Simulation summary

We ran DFT-r2SCAN on ZrWRh6 [P4/mmm] and found that its energy above hull (E_hull) is 0.0 meV per atom, its atomisation energy per atom is 6.31 eV per atom, its density of states at the Fermi energy is 0.54 per eV per atom, its bare Sommerfeld coefficient is 10.16 mJ/(mol K²), its density ρ is 12.69 g/cc and its SOC-corrected formation energy is -0.518 eV per atom.
We ran PBEsol+DMFT on La2CoIr3B4C2 [C222] and found that its electronic specific heat coefficient is 17.58 mJ/(mol K²).
When Rb6Au2OF [R-3m, #166] is calculated with r²SCAN+rVV10, the energy above hull (E_hull) is 18 meV per atom, the atomisation energy per atom is 2.65 eV per atom, the density of states at the Fermi energy is 0.39 per eV per atom, the bare Sommerfeld coefficient is 9.1 mJ/(mol K²), the density ρ is 4.86 g/cc and the SOC-corrected formation energy is -0.991 eV per atom.
When Sc3Pd2Zn3 [P-62m] is calculated with DFT-r2SCAN, the energy above hull (E_hull) is 64 meV per atom, the atomisation energy per atom is 3.68 eV per atom, the density of states at the Fermi energy is 0.63 per eV per atom, the bare Sommerfeld coefficient is 11.84 mJ/(mol K²) and the density ρ is 6.28 g/cc.